## amorphous Ge₃₇Ga₃₀Te₃₃
r²SCAN with HSE06's shift results
remark: a learned potential made the glass; this method failed a lab check: Tauc gap, between like materials
calculated band gap energy by the Tauc method: 0.726 eV

## amorphous 42.9Al₂O₃-37.1ZrO₂-20MgO (mol%)
r²SCAN with HSE06's shift results
remark: a learned potential made the glass
calculated band gap energy by the Tauc method: 5.40 eV
n (λ = 633 nm): 1.831

## amorphous 42.9Al₂O₃-37.1CaO-11.4BaO-8.6SiO₂ (mol%)
r²SCAN with HSE06's shift results
remark: a learned potential made the glass
calculated band gap energy by the Tauc method: 5.415 eV
n (λ = 633 nm): 1.688

## amorphous As₃₁Ge₁₂Sb₉Se₄₈
r²SCAN with HSE06's shift results
remark: a learned potential made the glass; this method failed a lab check: Tauc gap, between like materials
calculated band gap energy by the Tauc method: 1.319 eV

## amorphous Hf₀.₆₆Zr₀.₃₄O₀.₈₁₉N₀.₇₈₇
r²SCAN with HSE06's shift results
remark: a learned potential made the glass
calculated band gap energy by the Tauc method: 3.160 eV
n (λ = 633 nm): 2.524

## amorphous 46.6CaO-22.7B₂O₃-30.7SiO₂ (mol%)
r²SCAN with HSE06's shift results
remark: a learned potential made the glass
calculated band gap energy by the Tauc method: 6.61 eV
n (λ = 633 nm): 1.613

## amorphous 57SiO₂-43MgO (mol%)
r²SCAN with HSE06's shift results
remark: a learned potential made the glass
calculated band gap energy by the Tauc method: 5.896 eV
n (λ = 633 nm): 1.569

## amorphous 65.8PbO-18.8Bi₂O₃-15.4Ga₂O₃ (mol%)
r²SCAN with HSE06's shift results
remark: a learned potential made the glass
calculated band gap energy by the Tauc method: 2.740 eV
n (λ = 633 nm): 2.370

## amorphous Ge19Se51S30
r²SCAN with HSE06's shift results
remark: a learned potential made the glass; this method failed a lab check: Tauc gap, between like materials
calculated band gap energy by the Tauc method: 1.899 eV

## amorphous 35B₂O₃-40.6SiO₂-19.6ZnO-4.9P₂O₅ (mol%)
r²SCAN with HSE06's shift results
remark: a learned potential made the glass
calculated band gap energy by the Tauc method: 6.230 eV
n (λ = 633 nm): 1.510

## amorphous 30.7In₂O₃-39.2ZnO-18.3WO₃-11.8SnO₂ (mol%)
r²SCAN with HSE06's shift results
remark: a learned potential made the glass
calculated band gap energy by the Tauc method: 3.072 eV
n (λ = 633 nm): 2.065

## amorphous La31Ti30Ta28W11 oxide
r²SCAN with HSE06's shift results
remark: a learned potential made the glass
calculated band gap energy by the Tauc method: 4.464 eV
n (λ = 633 nm): 2.155

## amorphous Ta59Al41 oxide
r²SCAN with HSE06's shift results
remark: a learned potential made the glass
calculated band gap energy by the Tauc method: 4.892 eV
n (λ = 633 nm): 1.925

## amorphous Ge21Sb5Te74
r²SCAN with HSE06's shift results
remark: a learned potential made the glass; this method failed a lab check: Tauc gap, between like materials
calculated band gap energy by the Tauc method: 0.607 eV

## amorphous 34.2Ta₂O₅-65.8HfO₂ (mol%)
r²SCAN with HSE06's shift results
remark: a learned potential made the glass
calculated band gap energy by the Tauc method: 4.746 eV
n (λ = 633 nm): 2.121

## amorphous Ge₃₉Si₁₀S₅₁
r²SCAN with HSE06's shift results
remark: a learned potential made the glass; this method failed a lab check: Tauc gap, between like materials
calculated band gap energy by the Tauc method: 0.997 eV

## amorphous 29.7La₂O₃-26.6Nb₂O₅-43.8HfO₂ (mol%)
r²SCAN with HSE06's shift results
remark: a learned potential made the glass
calculated band gap energy by the Tauc method: 4.595 eV
n (λ = 633 nm): 2.098

## amorphous Sb₆Se₈₀Te₁₄
r²SCAN with HSE06's shift results
remark: a learned potential made the glass; this method failed a lab check: Tauc gap, between like materials
calculated band gap energy by the Tauc method: 1.014 eV

## amorphous 54TiO₂-46SiO₂ (mol%)
r²SCAN with HSE06's shift results
remark: a learned potential made the glass
calculated band gap energy by the Tauc method: 4.420 eV
n (λ = 633 nm): 1.875

## amorphous Ge₃₅As₃₀Se₃₅
r²SCAN with HSE06's shift results
remark: a learned potential made the glass; this method failed a lab check: Tauc gap, between like materials
calculated band gap energy by the Tauc method: 0.934 eV

## amorphous Ge₂₀Ag₆Te₇₄
r²SCAN with HSE06's shift results
remark: a learned potential made the glass; this method failed a lab check: Tauc gap, between like materials
calculated band gap energy by the Tauc method: 0.455 eV

## amorphous 70Ta₂O₅-30Al₂O₃ (mol%)
r²SCAN with HSE06's shift results
remark: a learned potential made the glass
calculated band gap energy by the Tauc method: 4.845 eV
n (λ = 633 nm): 1.957

## amorphous Hf69Al26Y5 oxide
r²SCAN with HSE06's shift results
remark: a learned potential made the glass
calculated band gap energy by the Tauc method: 5.720 eV
n (λ = 633 nm): 1.995

## amorphous 51.9TiO₂-37.6ZnO-10.5Nb₂O₅ (mol%)
r²SCAN with HSE06's shift results
remark: a learned potential made the glass
calculated band gap energy by the Tauc method: 4.022 eV
n (λ = 633 nm): 2.253

## amorphous 61.5HfO₂-35.9TiO₂-2.6Lu₂O₃ (mol%)
r²SCAN with HSE06's shift results
remark: a learned potential made the glass
calculated band gap energy by the Tauc method: 4.289 eV
n (λ = 633 nm): 2.191

## amorphous 52Ta₂O₅-48Al₂O₃ (mol%)
r²SCAN with HSE06's shift results
remark: a learned potential made the glass
calculated band gap energy by the Tauc method: 4.883 eV
n (λ = 633 nm): 1.919

## amorphous As35In17Se48
r²SCAN with HSE06's shift results
remark: a learned potential made the glass; this method failed a lab check: Tauc gap, between like materials
calculated band gap energy by the Tauc method: 1.285 eV

## amorphous 31.7Bi₂O₃-27Al₂O₃-41.3HfO₂ (mol%)
r²SCAN with HSE06's shift results
remark: a learned potential made the glass
calculated band gap energy by the Tauc method: 3.546 eV
n (λ = 633 nm): 2.166

## amorphous 76Al₂O₃-24B₂O₃ (mol%)
r²SCAN with HSE06's shift results
remark: a learned potential made the glass
calculated band gap energy by the Tauc method: 5.940 eV
n (λ = 633 nm): 1.633

## amorphous 73.9Nb₂O₅-19.8TiO₂-6.3La₂O₃ (mol%)
r²SCAN with HSE06's shift results
remark: a learned potential made the glass
calculated band gap energy by the Tauc method: 4.155 eV

## amorphous 83.5Al₂O₃-16.5SiO₂ (mol%)
r²SCAN with HSE06's shift results
remark: a learned potential made the glass
calculated band gap energy by the Tauc method: 5.640 eV
n (λ = 633 nm): 1.679

## amorphous Ge₁₈As₉Te₇₃
r²SCAN with HSE06's shift results
remark: a learned potential made the glass; this method failed a lab check: Tauc gap, between like materials
calculated band gap energy by the Tauc method: 0.713 eV